{"compound": "ThCr2Si2-type Co2SmP2", "system": "-0.8% strain applied along the [001] axis", "method": "PBEsol+DMFT", "Sommerfeld parameter γ [mJ/(mol K²)]": 33.595}
{"compound": "Cu4LiNi7", "space_group": "Pmm2, no. 25", "method": "PBEsol+DMFT", "Sommerfeld parameter γ [mJ/(mol K²)]": 83.15}
{"compound": "IrNiCu", "space_group": "P3m1", "method": "PBEsol+DMFT", "Sommerfeld parameter γ [mJ/(mol K²)]": 13.557}
{"compound": "MgRh2Zn3", "space_group": "P21/m", "method": "PBEsol+DMFT", "Sommerfeld parameter γ [mJ/(mol K²)]": 5.838}
{"compound": "PdAu", "space_group": "Pmma, no. 51", "system": "keeping the AuAg lattice", "method": "PBEsol+DMFT", "Sommerfeld parameter γ [mJ/(mol K²)]": 1.616}
{"compound": "Ni7V", "space_group": "Fm-3m, no. 225", "system": "ε_biax = +1% in the (001) plane", "method": "PBEsol+DMFT", "Sommerfeld parameter γ [mJ/(mol K²)]": 51.696}
{"compound": "Ga3ZnCo4", "space_group": "P4/mmm, no. 123", "system": "(1 1 0) facet, 4.0-Å-thick slab", "method": "PBEsol+DMFT", "Sommerfeld parameter γ [mJ/(mol K²)]": 105.68}
{"compound": "PdNb", "space_group": "P4/nmm, no. 129", "method": "PBEsol+DMFT", "Sommerfeld parameter γ [mJ/(mol K²)]": 4.458}